Calculated properties

Formula	Space group	Case	Method	Remark	Result
SrMg4Au	Pmma	-	r2SCAN	-	reflectivity (450 nm) 74 %; reflectivity (550 nm) 73 %; reflectivity (633 nm) 72 %; reflectivity (650 nm) 73 %
Al₃AcSrO₇	Cmm2, no. 35	-	r2SCAN	-	Sr-projected mean phonon frequency 136 1/cm; Al-projected mean phonon frequency 485 1/cm; Ac-projected mean phonon frequency 102 1/cm; O-projected mean phonon frequency 453 1/cm
YPb₂SbO₆	C2/c, no. 15	-	r2SCAN	-	root mean square displacement (RMSD) of Pb along the crystallographic a axis at 298 K 0.106 Å; rms displacement u_rms of Pb along [010] at T = 298 K 0.096 Å; 298 K rms displacement ⟨u_c²⟩^(1/2) of lead atoms 0.098 Å; root mean square displacement (RMSD) of Y along the crystallographic a axis at 298 K 0.071 Å; rms displacement u_rms of Y along [010] at T = 298 K 0.071 Å; 298 K rms displacement ⟨u_c²⟩^(1/2) of yttrium atoms 0.069 Å
Zn₃SnS₂Se₂	Cmm2, no. 35	-	PBEsol+D3(BJ)	doubtful: it relaxed to a cell whose proportions differ from the given one's by over 8%	V/N 21.5 Å3/atom
Mg2CdSe3	Cc	temperature: 300, mass of: Cd, mass: 65.4	Boltzmann equation in r²SCAN, with Cd's mass set to 65.4	-	r2SCAN BTE 4ph share of heat-carrying phonon scattering at T = 300 K with mass substitution on one element 15.9 %; mean free path Λ50 at which the normalized cumulative κ_lat reaches 0.5 (r²SCAN BTE, one element's mass modified, T = 300 K) 132.7 nm; a-axis lattice thermal conductivity κ_lat at 300 K with mass substitution on one element (r2SCAN, phonon BTE) 8.78 W/mK; phonon thermal conductivity along the b axis at T = 300 K from r²SCAN Boltzmann transport calculations with the mass of one atomic species modified 8.04 W/mK; r²SCAN Boltzmann transport lattice thermal conductivity κ_lat along c at 300 K with an artificial mass for one element 8.52 W/mK
half-Heusler NiLuSb (100)	-	non-spin-polarized	r2SCAN	-	γ_surf 1.45 J m⁻²
ZnRh₂Si	P4/mmm, no. 123	-	r2SCAN	-	elastic stiffness constant C11 377 GPa; elastic stiffness constant C12 119 GPa; elastic stiffness constant C13 177 GPa; elastic stiffness constant C33 221 GPa; elastic stiffness constant C44 93.7 GPa; elastic stiffness constant C66 75.9 GPa
AgSe₂O₅	C2/c, no. 15	-	r²SCAN+D3(BJ)	-	a-axis lattice constant 12.37 Å; cell parameter along the b axis 5.585 Å; lattice constant c 7.470 Å; ρ 4.746 g/cm3; average nearest-neighbor distance 1.748 Å; conventional-cell β 110.3 degrees
Ga₄Pd₄Sr₃	I4̄3m, no. 217	-	r2SCAN	-	density of states at the Fermi energy 0.25 per eV per atom
AlBaSi₄O₃N₅	Cmc2₁, no. 36	temperature: 300 K	r2SCAN	-	cubic force at classical thermal amplitudes (% of harmonic) 12; four-phonon scattering as a percentage of all scattering of heat-carrying phonons 11; percentage contribution of tunneling to thermal conductivity 18
AlTl₂LiF₆	Fm3̄m, no. 225	-	r²SCAN + SOC	-	spin splitting of the valence band 0.00 meV; valence-band spin-splitting strength αv 0.00 eV Å; spin-splitting energy ΔE (CB) 0.00 meV; spin-splitting coefficient α for conduction electrons 0.00 eV Å
C₁₈H₃₂CuN₂O₈P₂	P1̄, no. 2	-	r²SCAN+rVV10	-	main component Vzz of the EFG tensor at N -6.17 ×10²¹ V/m²; ηQ(N) 0.21; N quadrupolar coupling magnitude 3.05 MHz; maximum nitrogen nuclear quadrupole resonance (NQR) frequency 2.45 MHz; main component Vzz of the EFG tensor at Cu -14.4 ×10²¹ V/m²; ηQ(Cu) 0.11
Au₄YSi₂	Cmmm, no. 65	-	r2SCAN	-	unscreened Drude plasma frequency ħω_p 5.62 eV; smallest principal Drude plasma energy ħω_p 5.18 eV; energy of the lowest-lying plasmon 13.42 eV; plasmonic figure of merit −ε′/ε″ at 633 nm 0.19; solar absorptivity of the opaque material 37 %; visible light transmission (VLT) through a 10 nm film 28 %
AlCaSr₂O₄F	Fmmm, no. 69	-	r2SCAN	-	r2SCAN high-frequency relative permittivity 3.21
MnCu₃Se₂S₂	C2, no. 5	-	r2SCAN	-	ΔEf -0.42 eV per atom
WOBr4	I4	-	r²SCAN+rVV10 and r²SCAN	signs depend on the cell's orientation	piezoelectric constant e14 0.00 C m⁻²; piezoelectric constant e15 0.05 C m⁻²; piezoelectric constant e31 0.00 C m⁻²; piezoelectric constant e33 2.06 C m⁻²
Ba₆As₃P	Cm, no. 8	-	r2SCAN	-	directionally averaged hole effective mass (harmonic mean) 0.385 m0
Zr₃P (110)	I4̄, no. 82	-	r2SCAN	-	γ_surf 1.82 J m⁻²
orthorhombic calcium metagermanate perovskite	-	temperature: 300	HSE06	-	HSE06 lattice thermal conductivity along the most conductive direction at 300 K 9.44 W/mK; directionally averaged lattice thermal conductivity κL of the isotopically pure crystal at 300 K from the HSE06 phonon BTE 8.97 W/mK; Γ_4ph/Γ_total of heat-carrying modes (300 K, BTE, HSE06) 6.4 %; phonon MFP at 50% of cumulative κL at 300 K from the HSE06 Boltzmann transport equation 33.4 nm; HSE06 lattice thermal conductivity in the a direction at 300 K from the phonon BTE 8.41 W/mK; κ_lat along the b axis at 300 K from the phonon Boltzmann equation in HSE06 8.72 W/mK
AuCsSe	Cmcm, no. 63	-	r²SCAN+rVV10 shifted to the HSE06 gap	-	long-wavelength refractive index 2.20; electronic dielectric constant 4.83; real part of the complex refractive index at 589 nm 2.32; optical anisotropy Δn in the long-wavelength limit 0.371; birefringence (λ = 589 nm) 0.457; constringence 12
RhMnAu₂S₄	P2, no. 3	1/1 SL	r2SCAN	-	density of states N(E) averaged over approximately EF ± 0.4 eV 0.380 states/eV per atom; spin polarization ratio near the Fermi energy 8.61 %; maximum site-projected spin moment 3.404 μ_B
Zn4B6O12S	I-43m	-	r²SCAN shifted to the HSE06 gap	-	optical absorption edge at 10 μm⁻¹ (direct transitions only) 7.05 eV; α_dir(589 nm) 0.00 per μm; photovoltaic efficiency limit of a 0.5 μm film from direct optical transitions 0.0 %
RbZn₂BO₃Cl₂	R32, no. 155	-	r2SCAN	-	electronic dielectric constant 2.39; ionic contribution to the dielectric constant 2.34; index of refraction (n) 1.55; birefringence Δn 0.004; reflectance R (hν < Eg) 0.046; clamped-ion polarisability 14.8 Å³ per formula unit
Fm-3m BaTe(100) on P-3m1 Pd3P2S8(0001)	-	-	r²SCAN+rVV10 with HSE06 band edges	-	VBM of BaTe relative to Pd₃P₂S₈ 2.10 eV; CBM of BaTe relative to Pd₃P₂S₈ 1.62 eV
Be₂Li₂O₃	C2/c, no. 15	-	r2SCAN	-	effective mass of holes at 2° to the ab-plane normal 1.9 m0; hole effective mass along b 6.8 m0; hole eff. mass (2° from a) 8.8 m0
WMg₃O₆	R3̄, no. 148	Hᵢ	r²SCAN with HSE06 band edges	-	PL band width W(300 K) for hole capture by the 0 state 0.73 eV
Pd₂Ra₅Rb₂Te₂	P3̄m1, no. 164	-	r²SCAN+rVV10	-	modulus of rigidity (G) 4 GPa; modulus of elasticity 10 GPa
NbTaTi₂Te₂	P4mm, no. 99	-	TM	-	density of states N(E) averaged over approximately EF ± 0.4 eV 0.723 states/eV per atom
Bi₂La₄O₉	P1, no. 1	N(O), lattice site 1a (0.82 0.83 0.17), growth environment most favourable for its incorporation	r²SCAN with HSE06 band edges	-	ΔHf (EF = E_VBM + Eg/2) 3.20 eV
Fm-3m CaF2(111) on P4/nmm BiOCl(001)	-	-	r²SCAN+rVV10	-	W_sep 0.204 J m⁻²; shortest nearest-neighbor distance across the interface 2.92 Å; interface dipole 0.143 eV
K4NpPu3S8	R-3m	-	r²SCAN+rVV10	-	V/N 26.9 Å3/atom
α-copper indium diselenide	-	+2.4% (110) biaxial strain	LDA	-	E_strain 9.267 meV/atom; average in-plane stress (σxx + σyy)/2 (tensile > 0) 2.607 GPa